Simulation summary

tetragonal titanium vanadium gallium telluride (Ti4VGaTe2) [I4/mcm]
functional: r2SCAN
density: 6.89 g/cm³
cohesive energy: 4.38 eV/atom
states at Fermi level: 0.892 per eV per atom

Pt3Ir [P-6m2]
functional: PBEsol
density: 21.69 g/cm³
mean distance to the nearest neighbour: 2.734 Å
lattice constant a: 2.734 Å
lattice constant c: 9.195 Å
mean distance from the Pt site to its 12 nearest neighbours: 2.769 Å